DFT results

r2SCAN run on TlYBeF6 (P2_1/m) finished: Be–F nearest-neighbor distance = 1.53 Å, Y–F nearest-neighbor distance = 2.24 Å, Tl–F nearest-neighbor distance = 2.81 Å
rev-vdW-DF2 run on TaNb6WC4 (P3m1) finished: density of states within about 0.4 eV of the Fermi energy = 0.441 states/eV per atom